monoclinic Li3Bi2ScS6 (lithium bismuth scandium sulfide) [C2/m, no. 12] | r2SCAN shifted to the HSE06 gap | n∞: 2.83 | optical dielectric constant: 8.04 | n(589 nm): 3.12 | zero-frequency electronic birefringence Δn(0): 0.221 | 589 nm birefringence: 0.331 | threshold energy for direct absorption of 1 per micrometer: 2.99 eV
monoclinic CeZrF7 (cerium zirconium fluoride) [P2_1, no. 4] | r2SCAN+U shifted to the HSE06 gap | n∞: 1.46 | optical dielectric constant: 2.12 | n(589 nm): 1.46 | zero-frequency electronic birefringence Δn(0): 0.012 | 589 nm birefringence: 0.013 | Abbe number (νd): 83
monoclinic RbTiSnCl6 (rubidium titanium tin chloride) [C2, no. 5] | r2SCAN+U+rVV10 shifted to the HSE06 gap | n∞: 1.84 | optical dielectric constant: 3.38 | n(589 nm): 1.91 | zero-frequency electronic birefringence Δn(0): 0.140 | 589 nm birefringence: 0.194 | Abbe number (νd): 13
orthorhombic TlH2PO3 [Pna2_1, no. 33] | r2SCAN shifted to the HSE06 gap | n∞: 1.75 | optical dielectric constant: 3.07 | n(589 nm): 1.79 | zero-frequency electronic birefringence Δn(0): 0.018 | 589 nm birefringence: 0.020 | Abbe number (νd): 33
orthorhombic H2SO5 [Pbca, no. 61] | r2SCAN+rVV10 shifted to the HSE06 gap | n∞: 1.58 | optical dielectric constant: 2.50 | n(589 nm): 1.59 | zero-frequency electronic birefringence Δn(0): 0.137 | 589 nm birefringence: 0.144 | Abbe number (νd): 79
orthorhombic Rb2NaAgSe2 (rubidium sodium silver selenide) [Ibam, no. 72] | r2SCAN+rVV10 shifted to the HSE06 gap | n∞: 2.13 | optical dielectric constant: 4.54 | n(589 nm): 2.32 | zero-frequency electronic birefringence Δn(0): 0.016 | 589 nm birefringence: 0.057 | threshold energy for direct absorption of 1 per micrometer: 2.25 eV
monoclinic CaReO4Cl [C2/m, no. 12] | r2SCAN shifted to the HSE06 gap | n∞: 1.77 | optical dielectric constant: 3.12 | n(589 nm): 1.81 | zero-frequency electronic birefringence Δn(0): 0.007 | 589 nm birefringence: 0.008 | Abbe number (νd): 27
trigonal GaAlTeS [P3m1, no. 156] | r2SCAN shifted to the HSE06 gap+SOC | n∞: 2.69 | optical dielectric constant: 7.24 | n(589 nm): 2.96 | zero-frequency electronic birefringence Δn(0): 0.149 | 589 nm birefringence: 0.132 | threshold energy for direct absorption of 1 per micrometer: 1.90 eV
triclinic BaCu2SnSeS3 [P1, no. 1] | r2SCAN+rVV10 shifted to the HSE06 gap | n∞: 2.55 | optical dielectric constant: 6.52 | n(589 nm): 2.95 | zero-frequency electronic birefringence Δn(0): 0.365 | 589 nm birefringence: 0.675 | threshold energy for direct absorption of 1 per micrometer: 2.02 eV
tetragonal K4OsO4 (potassium osmium oxide) [I4/m, no. 87] | r2SCAN shifted to the HSE06 gap | n∞: 1.88 | optical dielectric constant: 3.55 | n(589 nm): 1.96 | zero-frequency electronic birefringence Δn(0): 0.179 | 589 nm birefringence: 0.203 | threshold energy for direct absorption of 1 per micrometer: 2.33 eV
trigonal Ra2PoBr2 [P-3m1, no. 164] | r2SCAN shifted to the HSE06 gap+SOC | n∞: 2.10 | optical dielectric constant: 4.41 | n(589 nm): 2.25 | zero-frequency electronic birefringence Δn(0): 0.050 | 589 nm birefringence: 0.091 | threshold energy for direct absorption of 1 per micrometer: 2.66 eV
orthorhombic CeGdS3 (cerium gadolinium sulfide) [Pnma, no. 62] | r2SCAN shifted to the HSE06 gap | n∞: 2.61 | optical dielectric constant: 6.79 | n(589 nm): 2.64 | zero-frequency electronic birefringence Δn(0): 0.113 | 589 nm birefringence: 0.136 | threshold energy for direct absorption of 1 per micrometer: 1.68 eV
CsHg2UI6 [R-3] | r2SCAN+U shifted to the HSE06 gap | n∞: 2.11 | optical dielectric constant: 4.45 | n(589 nm): 1.74 | zero-frequency electronic birefringence Δn(0): 0.012 | 589 nm birefringence: 0.096 | threshold energy for direct absorption of 1 per micrometer: 1.70 eV
orthorhombic BaH2I [Amm2, no. 38] | r2SCAN+rVV10 shifted to the HSE06 gap | n∞: 1.92 | optical dielectric constant: 3.68 | n(589 nm): 1.97 | zero-frequency electronic birefringence Δn(0): 0.063 | 589 nm birefringence: 0.064 | Abbe number (νd): 23
tetragonal KIrCl2F4 [P4_2/mcm, no. 132] | r2SCAN shifted to the HSE06 gap | n∞: 1.84 | optical dielectric constant: 3.38 | n(589 nm): 2.11 | zero-frequency electronic birefringence Δn(0): 0.269 | 589 nm birefringence: 0.588 | threshold energy for direct absorption of 1 per micrometer: 2.29 eV
rhombohedral Ca3ZnMnO6 (calcium zinc manganese oxide) [R-3c, no. 167] | r2SCAN+U shifted to the HSE06 gap | n∞: 2.05 | optical dielectric constant: 4.20 | n(589 nm): 2.11 | zero-frequency electronic birefringence Δn(0): 0.070 | 589 nm birefringence: 0.079 | Abbe number (νd): 24
triclinic K2Co(NO2)2Cl2 [P-1, no. 2] | r2SCAN+U shifted to the HSE06 gap | n∞: 1.64 | optical dielectric constant: 2.68 | n(589 nm): 1.67 | zero-frequency electronic birefringence Δn(0): 0.228 | 589 nm birefringence: 0.250 | Abbe number (νd): 29
orthorhombic AgSbSCl2 [Cmcm, no. 63] | r2SCAN+rVV10 shifted to the HSE06 gap | n∞: 2.53 | optical dielectric constant: 6.41 | n(589 nm): 2.76 | zero-frequency electronic birefringence Δn(0): 0.094 | 589 nm birefringence: 0.115 | threshold energy for direct absorption of 1 per micrometer: 2.35 eV
Cu2UO2(PO4)2 [C2/m] | r2SCAN shifted to the HSE06 gap | n∞: 1.79 | optical dielectric constant: 3.22 | n(589 nm): 1.83 | zero-frequency electronic birefringence Δn(0): 0.119 | 589 nm birefringence: 0.125 | Abbe number (νd): 29
tetragonal (NH4)2CuCl4·2H2O [P4_2/mnm, no. 136] | r2SCAN+rVV10 shifted to the HSE06 gap | n∞: 1.68 | optical dielectric constant: 2.81 | n(589 nm): 1.71 | zero-frequency electronic birefringence Δn(0): 0.014 | 589 nm birefringence: 0.013 | Abbe number (νd): 26; vs measured: refractive index = 1.641 (at 589 nm, least principal value)
PbTiO3 [R-3c] | r2SCAN shifted to the HSE06 gap | n∞: 2.61 | optical dielectric constant: 6.82 | n(589 nm): 2.76 | zero-frequency electronic birefringence Δn(0): 0.006 | 589 nm birefringence: 0.008 | threshold energy for direct absorption of 1 per micrometer: 3.31 eV; vs measured: PbTiO3 (P4mm): refractive index = 2.668 (ceramic, at 633 nm), electronic permittivity = 7 (300 K)
monoclinic CsMoBr6 (cesium molybdenum bromide) [C2/c, no. 15] | r2SCAN+U+rVV10 shifted to the HSE06 gap | n∞: 2.74 | optical dielectric constant: 7.50 | n(589 nm): 1.61 | zero-frequency electronic birefringence Δn(0): 0.392 | 589 nm birefringence: 0.897 | threshold energy for direct absorption of 1 per micrometer: 1.05 eV
CsLi2(OH)3 [P21/m] | r2SCAN shifted to the HSE06 gap | n∞: 1.59 | optical dielectric constant: 2.51 | n(589 nm): 1.60 | zero-frequency electronic birefringence Δn(0): 0.020 | 589 nm birefringence: 0.020 | Abbe number (νd): 57
monoclinic BaSc2Ge3O10 [P2_1/m, no. 11] | r2SCAN shifted to the HSE06 gap | n∞: 1.83 | optical dielectric constant: 3.34 | n(589 nm): 1.85 | zero-frequency electronic birefringence Δn(0): 0.049 | 589 nm birefringence: 0.053 | Abbe number (νd): 46